First-principles data

formula	symmetry	method	result
Fe6CN	R-3	DFT-r2SCAN	mean atoms-in-molecules (AIM) basin volume for Fe 10.7 Å^3; mean atoms-in-molecules (AIM) basin volume for C 8.8 Å^3; mean atoms-in-molecules (AIM) basin volume for N 8.6 Å^3
VPO4	Pnma	r2SCAN+U shifted to the HSE06 gap	direct absorption edge (α = 1 μm⁻¹) 3.49 eV; calculated optical absorption onset relative to Eg 0.05 eV; direct absorption edge (α = 10 μm⁻¹) 5.20 eV; α at 589 nm (direct transitions only) 0.00 per μm; ideal PCE at 0.5 μm absorber thickness (direct transitions only) 0.5 %